Q: What does PBEsol give for ordered Zr0.5Hf0.5GeSb in P4mm, no. 99?
A: The conventional cell volume (6 atoms) is 122.3 Å³.

Task: estimate the PET-MAD-S 1.6+D3(BJ) (machine-learned potential) result for WAlO4 in C2/m, no. 12.
Answer: volume of the unit cell (24 atoms) 236.2 Å³ and volume per atom 9.842 Å³

Q: What does r2SCAN give for SrLaNiCu2 in Cmcm, no. 63?
A: The conventional cell volume (Z = 4) is 446.0 Å³.

Task: estimate the HSE06 result for Al5N2PAs2 in R3m, no. 160.
Answer: unit cell volume (hexagonal axes, 30 atoms) 508.3 Å³

Task: estimate the WC result for BaMgCu2 in R3m, no. 160.
Answer: volume of the unit cell (hexagonal axes) 290.2 Å³, number of formula units Z 3 and volume per atom 24.18 Å³

Task: estimate the MS1 result for Ca2Li3 in P-3m1.
Answer: volume of the unit cell (Z = 1) 156.2 Å³ and volume per atom 31.23 Å³

Task: estimate the r2SCAN result for AgSbF6 in Ia-3, no. 206.
Answer: volume of the conventional unit cell (64 atoms) 918.4 Å³

Q: What does MACE-MPA-0 (machine-learned potential) give for CoPtTi2Si4 in Pm, no. 6 (remark: doubtful: it relaxed to a cell whose proportions differ from the given one's by over 8%)?
A: The unit cell volume is 115.4 Å³ and the number of formula units Z is 1.

Task: estimate the r2SCAN result for Sr2NiGe2 in C2/m.
Answer: unit cell volume (Z = 4) 483.2 Å³ and volume per atom 24.16 Å³

Q: What does r2SCAN give for Nb7MoN12 in Pm, no. 6?
A: The conventional cell volume (20 atoms) is 198.8 Å³.

Q: What does r2SCAN give for KAu5Ga8 in P-3m1, no. 164?
A: The volume of the conventional unit cell (14 atoms) is 298.8 Å³.

Task: estimate the PET-OMat-S (machine-learned potential) result for RuPtGa2 in P4/mmm, no. 123.
Answer: conventional cell volume 57.75 Å³ and number of atoms in the cell 4

Task: estimate the PET-OMat-S (machine-learned potential) result for Al6As4SbP in Cm, no. 8.
Answer: unit cell volume (24 atoms) 577.8 Å³

Task: estimate the r2SCAN result for TeS3 in R-3c, no. 167.
Answer: unit cell volume (hexagonal axes) 518.2 Å³, number of atoms in the cell 24 and volume per atom 21.59 Å³

Task: estimate the r2SCAN result for Sn5SSe4 in C2/m, no. 12.
Answer: cell volume 533.6 Å³ and number of formula units Z 2

Task: estimate the HSE06 result for Cu2Te2Se in R-3m, no. 166.
Answer: volume of the unit cell (hexagonal axes) 331.7 Å³ and number of atoms in the cell 15

Q: What does PBEsol give for cubic perovskite SrHfO3?
A: The volume of the unit cell (Z = 1) is 69.23 Å³.

Q: What does r2SCAN give for YNiO3 in Pnma, no. 62?
A: The unit-cell volume (20 atoms) is 210.2 Å³.

Task: estimate the r2SCAN result for Hf5Bi2H4 in I4/mmm, no. 139.
Answer: volume of the unit cell 380.4 Å³, number of atoms in the cell 22 and volume per atom 17.29 Å³

Q: What does rev-vdW-DF2 give for BiSbP2Te6 in Cm?
A: The unit-cell volume is 609.2 Å³ and the number of formula units Z is 2.

Q: What does OFR2 give for MgZnTe2 in P-31m, no. 162?
A: The unit cell volume is 291.5 Å³ and the number of formula units Z is 3.

Task: estimate the HSE06 result for SrZn7O8 in P3m1, no. 156.
Answer: volume of the conventional unit cell 205.8 Å³ and number of atoms in the cell 16

Task: estimate the r2SCAN result for ordered TaVSi2As0.5P1.5 in I4mm, no. 107.
Answer: cell volume 346.3 Å³, number of atoms in the cell 24 and volume per atom 14.43 Å³

Task: estimate the r2SCAN result for Ir2Pt in P-3m1.
Answer: unit cell volume (Z = 1) 43.71 Å³

Task: estimate the r2SCAN result for Sc3AlH in Pm-3m.
Answer: cell volume V (Z = 1) 87.40 Å³

Q: What does PET-OMat-S (machine-learned potential) give for SnHgS2 in P-3m1, no. 164 (remark: doubtful: it relaxed to a cell whose proportions differ from the given one's by over 8%)?
A: The conventional cell volume is 117.0 Å³ and the number of atoms in the cell is 4.

Task: estimate the SevenNet-l3i5+D3(BJ) (machine-learned potential) result for In2SeS in R3m, no. 160.
Answer: unit cell volume (hexagonal axes) 339.9 Å³ and number of formula units Z 3

Q: What does r2SCAN give for Pt2Al3 in P-3m1, no. 164?
A: The unit cell volume is 79.60 Å³ and the number of formula units Z is 1.

Q: What does SevenNet-0 (machine-learned potential) give for Cu3In2GaSe6 in P-4m2, no. 115?
A: The unit cell volume is 293.6 Å³ and the number of atoms in the cell is 12.

Task: estimate the r2SCAN+rVV10 result for SnGeCl2F2 in Pc, no. 7.
Answer: unit-cell volume 259.3 Å³ and number of formula units Z 2

Q: What does r2SCAN give for CaPd4Sn2 in I4/mcm?
A: The volume of the conventional unit cell is 548.2 Å³ and the number of atoms in the cell is 28.

Task: estimate the r2SCAN result for MgSc2Se in R-3m, no. 166.
Answer: volume of the unit cell (hexagonal axes) 276.3 Å³, number of formula units Z 3 and volume per atom 23.03 Å³